Simulation summary

According to MACE-MPA-0 (machine-learned potential), TiCuAl2 (space group P4/mmm) has a unit cell volume (Z = 1) of 58.38 Å³ and a volume per atom of 14.60 Å³.
According to r²SCAN, Pt2VGe (space group Pmma, orthorhombic) has a volume of the unit cell (Z = 2) of 123.4 Å³.
According to EAM (force field), TiAl (space group P-6m2, hexagonal) has a cell volume of 35.23 Å³, a number of atoms in the cell of 2 and a volume per atom of 17.62 Å³.
At the r2SCAN+rVV10 level, NaSc2VSe4 (space group P2/m) shows a unit cell volume of 164.6 Å³, a number of formula units Z of 1 and a volume per atom of 20.57 Å³.
At the r²SCAN level, Y4CoAu3 (space group P4/mmm, tetragonal) shows a unit cell volume (8 atoms) of 178.0 Å³.
At the LDA level, HfSe2 (space group Pnma) shows a cell volume of 236.5 Å³ and a number of formula units Z of 4.
According to HSE, BaCu2Si (space group R-3m, rhombohedral) has a unit cell volume (hexagonal axes, Z = 3) of 260.1 Å³.
At the GGA-PBEsol level, Sr2SF2 (space group I4/mmm, tetragonal) shows a unit cell volume (10 atoms) of 189.6 Å³.
According to HSE, normal spinel Mg2TiO4 has a unit cell volume of 585.8 Å³ and a number of formula units Z of 8.
At the r2SCAN+rVV10 level, Cs2Hg2BiSb (space group Pmm2, orthorhombic) shows a unit cell volume of 244.0 Å³, a number of formula units Z of 1 and a volume per atom of 40.66 Å³.
According to SG4, CdIrLi2 (space group I4/mmm, tetragonal) has a unit-cell volume of 115.0 Å³ and a number of atoms in the cell of 8.
According to SevenNet-l3i5 (machine-learned potential), EuCuAuGe2 (space group F222, orthorhombic) has a cell volume (20 atoms) of 395.9 Å³ and a volume per atom of 19.79 Å³.
At the rev-vdW-DF2 level, Ga2Zn2O5 (space group P-3m1) shows a conventional cell volume (9 atoms) of 94.65 Å³.
According to GGA-PBE, Zn2HfSnO6 (space group Cm) has a unit cell volume of 255.3 Å³ and a number of atoms in the cell of 20.
According to PET-OMat-S (machine-learned potential), GeSe2 (space group Fdd2, orthorhombic) has a unit cell volume (Z = 24) of 2454 Å³ and a volume per atom of 34.08 Å³.
According to OFR2, Ni2AuAl (space group P4/mmm, tetragonal) has a unit cell volume of 50.45 Å³ and a number of formula units Z of 1.